Sr3Co2TiO9 (space group C2, monoclinic)
functional: r²SCAN+U
d_NN(Co–O): 1.78 Å
d_NN(Ti–O): 1.85 Å
d_NN(Sr–O): 2.62 Å

ScHf2Al6 (space group P6/mmm, hexagonal)
functional: DFT (r2SCAN)
nearest-neighbour Al–Al distance: 2.55 Å
d_NN(Hf–Al): 2.99 Å
d_NN(Sc–Al): 2.99 Å

AgTeF6 (space group Fm-3m)
functional: DFT (r2SCAN)
d_NN(Te–F): 1.99 Å
d_NN(Ag–F): 2.31 Å

Rb3La2NpSe6 (space group C2/m, monoclinic)
functional: r²SCAN+rVV10
d_NN(Np–Se): 2.97 Å
d_NN(La–Se): 3.02 Å
d_NN(Rb–Se): 3.44 Å